With r²SCAN, we obtain for IrNi40CuTe32 (Pm) an energy relative to competing phases of 18 meV per atom and a total DOS at the Fermi energy of 0.60 per eV per atom.
Calculations on Co4Cr2P3 (P-6) with r²SCAN yield an energy relative to competing phases of 24 meV per atom and a total DOS at the Fermi energy of 0.28 per eV per atom.
With r²SCAN+rVV10, we obtain for YTe2 (P4/nmm) (remark: with spin-orbit coupling) an energy relative to competing phases of 41 meV per atom.
Calculations on Sn2FeZr (Pmma) with r²SCAN yield an energy relative to competing phases of 24 meV per atom and a total DOS at the Fermi energy of 0.37 per eV per atom.
With r²SCAN, we obtain for Ga2ZnCu3Si5AsP12 (P1) an energy relative to competing phases of 32 meV per atom.
Calculations on In2PbO4 (Pnma) with r²SCAN+rVV10 (remark: with spin-orbit coupling) yield an energy relative to competing phases of 47 meV per atom.